{"formula": "BaGe", "sg": "Cmcm", "xc": "r²SCAN", "compression modulus [GPa]": 32}